the (10-11) Ir₂B₃ surface in P6₃/mmc, hexagonal (B termination above B and IrB) was studied in r2SCAN, where its B surface-atom displacement along the outward normal, referenced to the slab center equals -0.27 Å.